First-principles data

| compound | space group | functional | remark | result |
|---|---|---|---|---|
| Cr5Ge3C | #193 | r2SCAN | - | magnetic moment per formula unit 7.10 μB |
| BiClF8 | #13 | r²SCAN+D4 | - | net moment per formula unit 0.00 μB |
| CsKMnF5 | C2/m | r2SCAN | another spin order may be lower | total magnetic moment per formula unit 4.0 μB |
| MgCdZn2Te4 | #121 | HSEsol | - | total spin moment 0.00 μB per formula unit |
| Ba2Mn2Sb2O | #194 | r2SCAN | not the ground state | total spin moment per formula unit 9.97 μB |
| GaCrO3 | #161 | r2SCAN | - | magnetic moment 3.0 μB per formula unit |
| K2RhF6 | #164 | r2SCAN | other calculations of this phase find no net moment | magnetic moment 1.00 μB/formula unit |
| BaAg2O2 | #141 | r²SCANh | - | magnetic moment per formula unit 0.00 μB |
| MnZn3 | Pm-3m | PBE+D2 | not the ground state | net moment 2.44 μB per formula unit |
| Sb2OS2 | #14 | r²SCAN+D4 | - | net moment 0.00 μB/formula unit |
| Ti2Co3Sn2 | R3m | r2SCAN | the magnetic order is undecided | net moment 0.00 μB/formula unit |
| ErAu2Sn | I4/mmm | r2SCAN | another spin order may be lower | net moment per formula unit 2.79 μB |
| BiMg30FeO32 | #123 | r²SCAN+U | - | magnetic moment 3.00 μB per formula unit |
| Cu2MnTiO6 | #1 | r²SCAN+U | - | net moment 0.00 μB per formula unit |
| BaPd2Ga | #59 | r2SCAN | - | magnetic moment 0.00 μB per formula unit |
| BiZn2FeTi2(PO4)6 | #146 | r²SCAN+U | the magnetic order is undecided | magnetic moment 5.00 μB/formula unit |
| CrTiVTe4 | #8 | r2SCAN | - | magnetic moment 7.0 μB/formula unit |
| UPt4B | #191 | HSEsol | another spin order may be lower | magnetic moment per formula unit 2.08 μB |
| Co2PtNi9 | #123 | WC | another spin order may be lower | magnetic moment 9.2 μB/formula unit |
| GdPd2PtB | #99 | r2SCAN | - | total magnetic moment 0.00 μB/formula unit |
| La3BC2N | #63 | r2SCAN | - | net moment 0.00 μB per formula unit |
| NpMn2Si2 | I4/mmm | optB86b-vdW+SOC | other calculations of this phase find no net moment | total spin moment 6.21 μB/formula unit |
| Sc2Fe3Co | R-3m | r2SCAN | - | magnetic moment 6.79 μB/formula unit |
| TlGeO3 | Pm-3m | r²SCAN+rVV10 | - | total magnetic moment 0.00 μB per formula unit |
| AlHTe | Pnnm | HSE06 | - | net magnetic moment per formula unit 0.00 μB |
| CsPd2Sb2 | #139 | r²SCAN+rVV10 | - | total magnetic moment per formula unit 0.00 μB |
| Ta2CoSi2 | #12 | r²SCAN+rVV10 | - | magnetic moment per formula unit 0.00 μB |
| HfAsSe | #71 | r²SCAN+rVV10 | - | net magnetic moment 0.00 μB per formula unit |
| MnS2 | #12 | r²SCAN+rVV10 | - | magnetic moment 0.00 μB per formula unit |
| Nb4Rh4Bi3Sb | #215 | r2SCAN | another spin order may be lower | magnetic moment 3.99 μB/formula unit |
| TiS2 | #166 | r²SCAN+rVV10 | - | net magnetic moment 0.00 μB/formula unit |
| Nb2MoIn9 | #69 | r2SCAN | another spin order may be lower | magnetic moment per formula unit 0.88 μB |